First-principles data

DFT (r2SCAN) run on amorphous Al2O3 covered by largely disordered Ca3Y, with 4.5 O/nm² at the interface (remark: a learned potential made the glass; this method failed its lab check) finished: effective work function = 3.164 eV